Computed values

Compound  Space group  Case  Functional  Result  experiment
cubic barium fluoride  -  -  B3LYP  C33 89.3 GPa; C44 24.7 GPa; C66 24.7 GPa  C44 25.3 GPa (frankdicksonite, single crystal, 298 K)
LaPd4Ge  No. 65  -  DFT-r2SCAN  unscreened intraband plasma energy 4.04 eV; lowest of the three principal unscreened plasma energies 3.22 eV; lowest-energy plasmon 11.06 eV; plasmonic FOM (−Re ε/Im ε) at 633 nm 0.42; solar-weighted absorptance of an optically thick sample 38 %; T_vis of a 10 nm film 30 %  -
Ni3Sb2Se2  No. 12  -  DFT-r2SCAN  formation enthalpy -0.26 eV atom⁻¹  -
V2ZnCu  No. 99  -  DFT-PBEsol  minimum optical phonon frequency ω_min at the Γ point (imaginary modes negative) 175.0 cm⁻¹  -
CaAu2(SO4)4  No. 12  at 300 K  DFT-r2SCAN  median heat-carrier speed in the least thermally conductive direction 1.4 km/s; median lifetime of the phonons responsible for heat conduction along the hardest heat-flow direction 7.0 ps  -
WAl12  No. 204  -  DFT-r2SCAN  shear elastic modulus 64 GPa; E 158 GPa  -
Ca2LaSc  No. 99  -  DFT-r2SCAN  La 5d PDOS per atom integrated over occupied states 2.8; normalized first moment of the occupied La 5d projected density of states about EF -0.77 eV; La 4f PDOS per atom integrated over occupied states 0.1; normalized first moment of the occupied La 4f projected density of states about EF -0.46 eV; Sc 3d PDOS per atom integrated over occupied states 1.7; normalized first moment of the occupied Sc 3d projected density of states about EF -0.60 eV  -
coesite (silicon dioxide)  No. 15  substitutional P impurity at the Si site (P_{Si}), site 8f at 0.22 0.41 0.46  r2SCAN with HSE06 band edges  E_ZPL (hole capture, initial charge -1) 5.65 eV; Franck–Condon shift for hole capture at charge -1 3.06 eV; average phonon energy ⟨ħω⟩ for hole trapping at a defect of charge -1 52 meV; classical NMP hole-capture barrier (initial charge state -1) 0.55 eV; PL peak position for radiative hole capture by the -1 charge state 2.59 eV; spectral width of the emission at T = 300 K (h⁺ capture, initial q = -1) 1.07 eV  -